HSE06 gives σ-Ni2P2O7 (P21/c) (remark: not the ground state) a unit cell volume (Z = 2) of 229.8 Å³ and a volume per atom of 10.45 Å³.
r2SCAN+rVV10 predicts that Rb7Br9 (P2/m) has a cell volume of 646.2 Å³, a number of formula units Z of 1 and a volume per atom of 40.39 Å³.
PET-OMat-S (machine-learned potential) predicts that CoZr2As2 (P6_3/mmc) has a cell volume V (10 atoms) of 175.8 Å³.
r2SCAN+rVV10 predicts that Rb3PS4 (Pnma) has a volume of the conventional unit cell of 930.2 Å³ and a number of formula units Z of 4.
rev-vdW-DF2 predicts that Sn3Pd2 (P6_3/mmc) has a conventional cell volume of 228.2 Å³ and a number of atoms in the cell of 10.
PET-OMat-S (machine-learned potential) predicts that MnNiS2O8 (P-3m1) has a conventional cell volume of 143.2 Å³, a number of atoms in the cell of 12 and a volume per atom of 11.93 Å³.
rev-vdW-DF2 gives PdTiSi (F-43m) a unit cell volume of 201.4 Å³ and a number of formula units Z of 4.
r2SCAN gives β-MoSi2 (P6_222) a volume of the unit cell of 119.7 Å³ and a number of formula units Z of 3.
r2SCAN gives LaAl2 (P6/mmm) a volume of the conventional unit cell (Z = 1) of 77.19 Å³.
LDA predicts that Ru6Zr2C (Fm-3m) has a unit cell volume (Z = 4) of 491.1 Å³.
PBEsol predicts that Ca2LaNi (P4mm) has a conventional cell volume (Z = 1) of 117.5 Å³.
rVV10 predicts that ScTeI (P3m1) has a volume of the unit cell of 100.9 Å³ and a number of atoms in the cell of 3.
rev-vdW-DF2 predicts that Li7NaO4 (Cm) has a volume of the conventional unit cell of 219.0 Å³, a number of formula units Z of 2 and a volume per atom of 9.126 Å³.
PBE+U gives Sn2PbNi2O8 (R-3m) a cell volume V (hexagonal axes, Z = 3) of 526.9 Å³ and a volume per atom of 13.51 Å³.
PBEsol gives BeRaCl4 (I4_1/a) a volume of the unit cell of 624.5 Å³ and a number of formula units Z of 4.
r2SCAN predicts that W2GeSi3 (P4/nmm) has a cell volume V of 166.0 Å³ and a number of formula units Z of 2.
r2SCAN gives MgGeN2 (Cm) a volume of the conventional unit cell of 188.5 Å³, a number of formula units Z of 4 and a volume per atom of 11.78 Å³.
PET-OMAD-S (machine-learned potential) gives omega-phase Ti a unit cell volume of 49.36 Å³, a number of atoms in the cell of 3 and a volume per atom of 16.45 Å³.
PET-OMAD-S (machine-learned potential) predicts that AgMg (R-3m) has a unit cell volume (hexagonal axes) of 105.9 Å³ and a number of formula units Z of 3.
MS-PBEl predicts that ZrHfCa2Sb4 (P2/m) has a volume of the unit cell (8 atoms) of 226.0 Å³ and a volume per atom of 28.25 Å³.
r2SCAN predicts that PbBiO2I (I4mm) has a unit cell volume of 226.8 Å³, a number of formula units Z of 2 and a volume per atom of 22.68 Å³.
r2SCAN gives FeLa2Si4 (Amm2) a unit cell volume (Z = 2) of 295.8 Å³.
LDA predicts that Al3Ir (P6_3/mmc) has a unit cell volume (8 atoms) of 119.9 Å³.
rev-vdW-DF2 gives Sr2TeBr2 (R-3m) a unit cell volume (hexagonal axes, Z = 3) of 551.7 Å³.
PBEsol gives alpha-cristobalite SiO2 (P4_12_12) a cell volume V of 179.3 Å³ and a number of atoms in the cell of 12.
MACE-MPA-0 (machine-learned potential) predicts that GaAgK2H6 (Fm-3m) has a unit cell volume (Z = 4) of 497.5 Å³.
r2SCAN+U predicts that MoPrO4 (C2/c) has a unit cell volume (Z = 4) of 323.3 Å³.
r2SCAN predicts that Ga3VO7 (R3m) has a conventional cell volume (hexagonal axes, Z = 3) of 391.7 Å³.
PET-OMat-S (machine-learned potential) predicts that Ti2NbIn (Fm-3m) has a conventional cell volume of 291.0 Å³, a number of formula units Z of 4 and a volume per atom of 18.19 Å³.
r2SCAN gives InHg2AuS4 (Pmn2_1) a cell volume (16 atoms) of 406.2 Å³.
PBEsol predicts that ReCa4N4 (P-1) has a conventional cell volume (18 atoms) of 267.8 Å³ and a volume per atom of 14.88 Å³.
PBE predicts that Cr2ZnMgO8 (P2) has a cell volume V of 124.4 Å³ and a number of formula units Z of 1.